Within r2SCAN+rVV10, C12H12NaO12Sm [#20] is found to have a unit cell volume of 1555 Å³ and a number of atoms in the cell of 152.